Computed values

[DFT (r2SCAN)] La2ScGe2 (Immm): partial DOS of La 5d states at E_F per eV and La atom = 0.57, partial DOS of La 4f states at E_F per eV and La atom = 0.050, partial DOS of Sc 3d states at E_F per eV and Sc atom = 0.55, partial DOS of Ge 4s states at E_F per eV and Ge atom = 0.008, partial DOS of Ge 4p states at E_F per eV and Ge atom = 0.11
[DFT (r2SCAN)] HoZn5 (P63/mmc): partial DOS of Ho 5d states at E_F per eV and Ho atom = 0.72, partial DOS of Zn 3d states at E_F per eV and Zn atom = 0.007
[DFT (r2SCAN)] Ni3Pt2Cu2 (C2/m): partial DOS of Ni 3d states at E_F per eV and Ni atom = 1.33, partial DOS of Pt 5d states at E_F per eV and Pt atom = 0.67, partial DOS of Cu 3d states at E_F per eV and Cu atom = 0.25
[DFT (r2SCAN)] ScMnRh2 (Fm-3m): partial DOS of Sc 3d states at E_F per eV and Sc atom = 0.32, partial DOS of Mn 3d states at E_F per eV and Mn atom = 0.39, partial DOS of Rh 4d states at E_F per eV and Rh atom = 0.38